Ag₂AsOF₅ in Imm2 by PBEsol → cell volume 309.3 Å³, number of formula units Z 2
H2CdO2 in P3m1 by SevenNet-0+D3(BJ) (machine-learned potential) → cell volume 53.84 Å³, number of atoms in the cell 5
TaTiSi₄ in Amm2 by PBEsol → cell volume 171.7 Å³, number of formula units Z 2
In₄P₂AsSb in Pm by r²SCAN → cell volume 229.7 Å³, number of formula units Z 1
MgLa2FeS6 in R-3 by PBEsol → cell volume (hexagonal axes) 587.6 Å³, number of atoms in the cell 30, volume per atom 19.59 Å³
Al₇PAs₆ in R3 by PBEsol → cell volume (hexagonal axes, 42 atoms) 944.0 Å³
CaAl2ON2 in Cmc21 by HSE06 → cell volume 293.0 Å³, number of formula units Z 4
V₃SbF₁₂ in Im-3m by PBE+U → cell volume (32 atoms) 537.9 Å³, volume per atom 16.81 Å³